Formula	Symmetry	Theory	Remark	Result
Sc3C2F	P-3m1	r2SCAN	-	cell volume (Z = 1) 79.37 Å³
SnCO4	P4/nbm	SevenNet-l3i5 (machine-learned potential)	-	conventional cell volume (Z = 2) 108.0 Å³; volume per atom 9.004 Å³
Pt4Cd	R-3m, No. 166	r2SCAN+D3(BJ)-ATM	-	cell volume (hexagonal axes) 236.8 Å³; number of formula units Z 3
iron (Fe)	Fm-3m, No. 225	PW91	doubtful	conventional cell volume 41.01 Å³; number of atoms in the cell 4
Nb2AsP	Cm, No. 8	SevenNet-0 (machine-learned potential)	-	cell volume 274.2 Å³; number of formula units Z 4; volume per atom 17.14 Å³
SiO2	P1	MACE-MPA-0 (machine-learned potential)	-	unit cell volume (12 atoms) 210.5 Å³
Mg2Sc2S2Se3	P-3m1, No. 164	r2SCAN+D3(BJ)	-	conventional cell volume (Z = 1) 218.5 Å³
cubic BZO	-	r2SCAN	-	volume of the unit cell 74.40 Å³; number of atoms in the cell 5; volume per atom 14.88 Å³